{"compound": "BaSnF6(01-12)/cubic CdSe(110) heterointerface", "method": "r2SCAN+rVV10 with HSE06 band edges", "valence offset (film less substrate) [eV]": -4.50, "conduction offset (film less substrate) [eV]": 1.86}
{"compound": "BaAg4Zn4", "space_group": "I4/m", "method": "r2SCAN meta-GGA", "field gradient Vzz (Ba) [×10²¹ V/m²]": 6.89, "field gradient's asymmetry (Ba)": 0.00, "quadrupole coupling size (Ba) [MHz]": 39.3, "highest NQR line (Ba) [MHz]": 19.7, "field gradient Vzz (Ag) [×10²¹ V/m²]": 3.93, "field gradient's asymmetry (Ag)": 0.54}
{"compound": "MgScRhO4", "space_group": "Imma", "system": "holes", "method": "r2SCAN with spin–orbit coupling", "Seebeck coefficient at 900 K (doping 1e+18 per cm³) [μV/K]": 737, "Seebeck coefficient at 900 K (doping 1e+19 per cm³) [μV/K]": 545, "Seebeck coefficient at 900 K (doping 1e+20 per cm³) [μV/K]": 349, "Seebeck coefficient at 900 K (doping 1e+21 per cm³) [μV/K]": 171}
{"compound": "Eu(ClO4)3", "space_group": "P63/m", "method": "r2SCAN meta-GGA", "mean Bader charge (Eu) [e]": 2.28, "mean Bader charge (Cl) [e]": 3.46, "mean Bader charge (O) [e]": -1.05}
{"compound": "Y2O2(O2)", "space_group": "C2/m", "system": "H_i defect", "method": "the study of a defect in HSE06 (with r2SCAN's lattice and size correction)", "defect's donor level by HSE06, below the conduction-band bottom [eV]": 3.67, "defect's acceptor level by HSE06, above the valence-band top [eV]": 1.98, "defect's deepest level by HSE06, from the nearer band edge [eV]": 1.98, "formation energy of interstitial H⁺ at the valence-band top, from H2 gas, by HSE06 [eV]": -1.23}
{"compound": "RhAs2", "space_group": "P21/c", "system": "C_As defect, 4e Wyckoff site, (x, y, z) = (0.16, 0.13, 0.82)", "method": "r2SCAN with HSE06 band edges", "transition level above valence band (0/-1) [eV]": 0.01, "transition level below conduction band (0/-1) [eV]": 0.72}
{"compound": "SrI2·H2O", "space_group": "Pnma", "method": "r2SCAN meta-GGA", "mean Bader basin volume (Sr) [Å³]": 19.9, "mean Bader basin volume (O) [Å³]": 16.5, "mean Bader basin volume (H) [Å³]": 2.5, "mean Bader basin volume (I) [Å³]": 50.6}
{"compound": "NiSi2(110) on a BaB2Se6(001) substrate", "method": "r2SCAN+rVV10", "remark": "this method failed a lab check: work of separation", "work of separation [J/m²]": 0.61}
{"compound": "U2PN2", "space_group": "P-3m1", "method": "r2SCAN meta-GGA", "volume [Å³/atom]": 16.5}
{"compound": "Sc5Si3 deposited on Si(100), with interfacial Mg", "method": "r2SCAN with HSE06 band edges", "remark": "this method failed its lab check", "electron barrier [eV]": 0.20, "hole barrier [eV]": 0.92}
{"compound": "corundum-type Ti2O3", "space_group": "R-3c", "method": "r2SCAN meta-GGA", "density [g/cm³]": 4.63, "energy above competing phases [meV/atom]": -21, "cohesive energy [eV/atom]": 6.74, "states at Fermi level [per eV per atom]": 0.21, "lab value": "density 4.6 g/cm³ (trigonal), cohesive energy 6.7 eV per atom (heat of atomization of crystalline solid)"}
{"compound": "Ga2TeSe2", "space_group": "Cc", "method": "r2SCAN+rVV10 shifted to the HSE06 gap", "refractive index at long wavelengths": 2.72, "electronic permittivity": 7.38, "refractive index at 589 nm": 3.03, "birefringence at long wavelengths": 0.065, "birefringence at 589 nm": 0.134, "onset of direct absorption at 1 per μm [eV]": 2.25}